DFT results

PET-OMat-S (machine-learned potential) gives HfGeSi (F222) a conventional cell volume of 410.0 Å³ and a number of atoms in the cell of 24.
PET-OMAD-S (machine-learned potential) gives BaBePH (P3m1) a conventional cell volume of 67.20 Å³, a number of formula units Z of 1 and a volume per atom of 16.80 Å³.
r2SCAN predicts that ZnV₂Ga₄ (I4/mmm) has a conventional cell volume of 214.5 Å³ and a number of formula units Z of 2.
PET-MAD-S 1.6 (machine-learned potential) gives Na₂SrSbF (P4/mmm) a conventional cell volume (5 atoms) of 114.9 Å³.
r2SCAN+U predicts that TbMnO3 (Pnma) has a conventional cell volume of 228.8 Å³ and a number of formula units Z of 4.
r2SCAN+rVV10 gives cubic BaSnO₃ a conventional cell volume (5 atoms) of 69.84 Å³.
SevenNet-l3i5+D3(BJ) (machine-learned potential) predicts that InAl3As4 (Amm2) has a conventional cell volume (16 atoms) of 387.8 Å³.
r2SCAN gives MgMn₂Zn (P3m1) a conventional cell volume of 192.4 Å³, a number of formula units Z of 3 and a volume per atom of 16.03 Å³.
r2SCAN gives Nb₃Cu₂Al₄ (C2/m) a conventional cell volume (Z = 2) of 276.0 Å³.
r2SCAN+rVV10 predicts that BaAgBiSe₃ (P2₁/m) has a conventional cell volume of 343.1 Å³ and a number of atoms in the cell of 12.
PBEsol gives BaSrInSbO₆ (F4̄3m) a conventional cell volume (Z = 4) of 553.8 Å³.
r2SCAN predicts that LiPdGaGe (Pbam) has a conventional cell volume (Z = 12) of 759.8 Å³ and a volume per atom of 15.83 Å³.